Computed values

At the HSE06 + SOC level, electrons in CuGeON (Pmc21) shows a Seebeck coefficient S at T = 900 K and doping concentration 1e+18 cm⁻³ of -567 μV K⁻¹, a Seebeck coefficient S at T = 900 K and doping concentration 1e+19 cm⁻³ of -371 μV K⁻¹, a Seebeck coefficient S at T = 900 K and doping concentration 1e+20 cm⁻³ of -194 μV K⁻¹ and a Seebeck coefficient S at T = 900 K and doping concentration 1e+21 cm⁻³ of -97 μV K⁻¹.
At the DFT (r2SCAN) level, TmIrSn (P-62m) shows an a-axis resistivity at 300 K of 72 uOhm cm and a ρ (I ∥ c) at 300 K of 27 uOhm cm.
According to HSE06 + SOC, BiSb3S6 (#11) has a ratio of electrical conductivity to relaxation time at 600 K without doping of 4.3e-05 ×10¹⁸ per Ω m s and a ratio of electrical conductivity to relaxation time at 900 K without doping of 0.0036 ×10¹⁸ per Ω m s.
According to DFT (r2SCAN), Mo8Cr (I4/mmm) has a bulk elastic modulus of 245 GPa.